Calculated properties

* Zr2CrIr2CuAl2 (P-4m2): DFT (r2SCAN) DOS at the Fermi level 0.22 per eV per atom
* Ba2ScPd4Sb3 (No. 115): DFT (r2SCAN) DOS at the Fermi level 0.48 per eV per atom
* ZrPd3Au3 (P63/m): DFT (r2SCAN) DOS at the Fermi level 0.39 per eV per atom
* CaLaGa4 (Immm): DFT (r2SCAN) DOS at the Fermi level 0.40 per eV per atom
* SrNi4C2 (Cmmm): DFT (r2SCAN) DOS at the Fermi level 0.34 per eV per atom
* LiCrUSe4 (No. 74): DFT (r2SCAN) DOS at the Fermi level 0.031 per eV per atom
* Ca2Rh3Sn5 (No. 36): DFT (r2SCAN) DOS at the Fermi level 0.54 per eV per atom
* SrYCu2 (No. 123): DFT (r2SCAN) DOS at the Fermi level 0.90 per eV per atom
* Ti4Au3Al2 (C2/m): DFT (r2SCAN) DOS at the Fermi level 0.55 per eV per atom
* MgPd7As2 (No. 139): DFT (r2SCAN) DOS at the Fermi level 0.30 per eV per atom
* CaPdAsO6 (No. 149): DFT (r2SCAN) DOS at the Fermi level 0.50 per eV per atom
* HfTa2Rh5 (No. 55): DFT (r2SCAN) DOS at the Fermi level 0.76 per eV per atom
* KCuPuBr6 (C2/c): r2SCAN+U+rVV10 DOS at the Fermi level 0.57 per eV per atom
* Ca2Ag3Ge2 (No. 12): DFT (r2SCAN) DOS at the Fermi level 0.27 per eV per atom
* BaSr3Pd2 (C2/m): r2SCAN+rVV10 DOS at the Fermi level 0.43 per eV per atom
* ScPt6Al (No. 123): DFT (r2SCAN) DOS at the Fermi level 0.65 per eV per atom
* TaVMn2 (No. 123): DFT (r2SCAN) DOS at the Fermi level 0.25 per eV per atom
* LaFeCoP2 (No. 119): DFT (r2SCAN) DOS at the Fermi level 0.45 per eV per atom
* Y2Pd3AuGe4 (No. 115): DFT (r2SCAN) DOS at the Fermi level 0.37 per eV per atom
* Zr2Zn16In (R3m): DFT (r2SCAN) DOS at the Fermi level 0.22 per eV per atom
* Hg2HfCl5 (P-1): r2SCAN+rVV10 DOS at the Fermi level 0.062 per eV per atom
* FePd2Te2 (No. 72): DFT (r2SCAN) DOS at the Fermi level 0.43 per eV per atom
* ScCoRhGa (F-43m): DFT (r2SCAN) DOS at the Fermi level 0.25 per eV per atom
* Pu5Ga3 (No. 140): DFT (r2SCAN) DOS at the Fermi level 1.11 per eV per atom